Computed values

- orthorhombic BaZnC₂N₄ (Pbca): r2SCAN rms atomic displacement of barium per Cartesian direction at 298 K 0.104 angstrom, rms atomic displacement of zinc per Cartesian direction at 298 K 0.109 angstrom, rms atomic displacement of carbon per Cartesian direction at 298 K 0.104 angstrom, rms atomic displacement of nitrogen per Cartesian direction at 298 K 0.120 angstrom
- tetragonal BeZn₃Se₄ (I-42m): r2SCAN rms atomic displacement of zinc per Cartesian direction at 298 K 0.105 angstrom, rms atomic displacement of beryllium per Cartesian direction at 298 K 0.102 angstrom, rms atomic displacement of selenium per Cartesian direction at 298 K 0.088 angstrom
- dravite (NaMg₃Al₆Si₆O₃₁B₃H₄): r2SCAN rms atomic displacement of oxygen per Cartesian direction at 298 K 0.075 angstrom
- tetragonal ZnMg₂N₂ (I4/mmm): r2SCAN rms atomic displacement of magnesium per Cartesian direction at 298 K 0.074 angstrom, rms atomic displacement of zinc per Cartesian direction at 298 K 0.082 angstrom, rms atomic displacement of nitrogen per Cartesian direction at 298 K 0.075 angstrom
- tetragonal NpPS₄ (I4₁/acd): r2SCAN rms atomic displacement of neptunium per Cartesian direction at 298 K 0.100 angstrom, rms atomic displacement of phosphorus per Cartesian direction at 298 K 0.098 angstrom, rms atomic displacement of sulfur per Cartesian direction at 298 K 0.115 angstrom
- defect chalcopyrite HgGa2Se4 (I-4): r2SCAN+rVV10 rms atomic displacement of mercury per Cartesian direction at 298 K 0.141 angstrom, rms atomic displacement of gallium per Cartesian direction at 298 K 0.108 angstrom, rms atomic displacement of selenium per Cartesian direction at 298 K 0.108 angstrom
- orthorhombic PtZrSi (Pnma): r2SCAN rms atomic displacement of zirconium per Cartesian direction at 298 K 0.059 angstrom, rms atomic displacement of platinum per Cartesian direction at 298 K 0.062 angstrom, rms atomic displacement of silicon per Cartesian direction at 298 K 0.064 angstrom
- monoclinic BiSe₂ (C2/m): r2SCAN+rVV10 rms atomic displacement of bismuth per Cartesian direction at 298 K 0.138 angstrom, rms atomic displacement of selenium per Cartesian direction at 298 K 0.130 angstrom